Sr5(PO4)3Cl [P63/m], (10-10) surface, ending in half a plane of Sr over O, from the bulk band edges | r²SCAN | valence band maximum below the vacuum level: 5.1 eV